{"formula": "AlRh3Ir8V12O48", "sg": "C2/m", "xc": "r2SCAN+U", "unit cell volume [Å³]": 1745, "number of atoms in the cell": 144}
{"formula": "NbRhSi", "sg": "F-43m", "xc": "DFT (PBEsol)", "unit cell volume (12 atoms) [Å³]": 199.8, "volume per atom [Å³]": 16.65}
{"formula": "HfTiWN3", "sg": "P3m1", "xc": "DFT (PBE)", "unit cell volume (6 atoms) [Å³]": 63.13, "volume per atom [Å³]": 10.52}
{"formula": "Ga2B2As3Sb", "sg": "Cm", "xc": "HSE06 hybrid DFT", "unit cell volume [Å³]": 304.7, "number of formula units Z": 2, "volume per atom [Å³]": 19.04}
{"formula": "hcp ruthenium metal", "xc": "rev-vdW-DF2", "unit cell volume (2 atoms) [Å³]": 27.27, "volume per atom [Å³]": 13.63}
{"formula": "W5MoN6", "sg": "P-62m", "xc": "BEEF-vdW", "unit cell volume (Z = 1) [Å³]": 124.7, "volume per atom [Å³]": 10.39}
{"formula": "CoNi5Al", "sg": "I4mm", "xc": "DFT (PBEsol)", "unit cell volume (14 atoms) [Å³]": 150.6}
{"formula": "In4NAs2Sb", "sg": "R3m", "xc": "r2SCAN meta-GGA", "unit cell volume (hexagonal axes, Z = 3) [Å³]": 637.4}
{"formula": "In3AlGa2P5Bi", "sg": "Cm", "xc": "r2SCAN meta-GGA", "unit cell volume [Å³]": 592.7, "number of atoms in the cell": 24}
{"formula": "NbMoCu3Al3", "sg": "Pmm2", "xc": "r2SCAN meta-GGA", "unit cell volume [Å³]": 113.7, "number of formula units Z": 1, "volume per atom [Å³]": 14.22}
{"formula": "LiTiRuBi", "sg": "F-43m", "xc": "r2SCAN meta-GGA", "unit cell volume (16 atoms) [Å³]": 258.9}
{"formula": "CsK4F5", "sg": "I4/m", "xc": "r2SCAN meta-GGA", "unit cell volume [Å³]": 411.8, "number of atoms in the cell": 20, "volume per atom [Å³]": 20.59}
{"formula": "LiNbRhIn", "sg": "F-43m", "xc": "MS-B86bl", "unit cell volume (16 atoms) [Å³]": 251.0}
{"formula": "K2Nb3Br9", "sg": "C2/m", "xc": "HSE06 hybrid DFT", "unit cell volume [Å³]": 1772, "number of atoms in the cell": 56}
{"formula": "Ba2Sr3Ca", "sg": "Amm2", "xc": "DFT-LDA", "unit cell volume [Å³]": 581.5, "number of formula units Z": 2, "volume per atom [Å³]": 48.46}
{"formula": "Ca4SeSF4", "sg": "Cmmm", "xc": "r2SCAN meta-GGA", "unit cell volume (20 atoms) [Å³]": 339.5}